Crystal; Space group; Functional; Remark; net magnetic moment per f.u. [μB]
rhombohedral intermetallic Co3Cu3Sn2; #160; RPBE; another spin order may be lower; 3.64
rhombohedral nickel aluminum silicide Ni8AlSi2; #167; DFT (r2SCAN); -; 0.00
Mn2AlB2 MAB phase; Cmmm; r2SCAN+rVV10; other calculations of this phase find no net moment; 0.95
tetragonal CeYS2F2; #99; DFT (r2SCAN); -; 1.00
orthorhombic lithium indium selenide LiInSe2; #33; hybrid DFT (HSE06); -; 0.00
hexagonal scandium manganese carbide ScMnC2; #194; DFT (r2SCAN); -; 0.00
tetragonal manganese gallium germanide MnGaGe; #129; rSCAN; other calculations of this phase find no net moment; 2.45
tetragonal rubidium potassium iron fluoride Rb2KFeF5; #127; DFT (r2SCAN); another spin order may be lower; 4.00
tetragonal cesium potassium gold fluoride Cs2KAuF6; #83; r2SCAN+rVV10; -; 0.00
ilmenite-type MgGeO3; R-3; PBE0; -; 0.00
vacancy-ordered double perovskite Cs2TeCl6; Fm-3m; DFT (r2SCAN); -; 0.00
monoclinic LiFe(SeO4)2; #12; r2SCAN+U; -; 0.00
cubic vanadium chromium iron germanide VCrFeGe; #216; DFT (r2SCAN); -; 1.0
hexagonal manganese gold phosphide MnAuP; #189; WC; another spin order may be lower; 3.94
rhombohedral holmium rhodium oxide Ho3RhO6; #148; DFT (r2SCAN); 4f moments left out; 0.00
cubic RbRaTeI; #216; DFT (r2SCAN); -; 0.00
BaNbO2N; P4mm; DFT-PBEsol; -; 0.00
Ga3SbP2; Imm2; hybrid DFT (HSE06); -; 0.00
Zr2CdTe; Fm-3m; r2SCAN+rVV10; -; 0.00
orthorhombic MoSiB; #63; DFT-PBE; -; 0.00
hexagonal intermetallic CoAg; #187; DFT (r2SCAN); another spin order may be lower; 1.88
orthorhombic calcium titanium oxide Ca2TiO4; #61; DFT (r2SCAN); -; 0.00
monoclinic intermetallic YCoIn; #12; DFT (r2SCAN); -; 0.00
NiAsP; Cc; DFT (r2SCAN); -; 0.00
Ba11Ta4V4O31; R-3m; DFT (r2SCAN); -; 0.00
hexagonal intermetallic Sr2Ir3Zn; #194; DFT (r2SCAN); the magnetic order is undecided; 1.06
tetragonal intermetallic WNi4; #139; DFT-PBEsol; another spin order may be lower; 1.02
tetragonal cesium zinc oxide Cs2ZnO2; #139; DFT (r2SCAN); -; 0.00
tetragonal Rb2MgGeTe4; #121; DFT (r2SCAN); -; 0.00
tetragonal palladium mercury telluride Pd6HgTe2; #107; DFT (r2SCAN); -; 0.00
NiAs-type CrSe; #194; DFT (r2SCAN); not the ground state; 4.00
cubic intermetallic TiFe2Be; #225; DFT (r2SCAN); the magnetic order is undecided; 1.97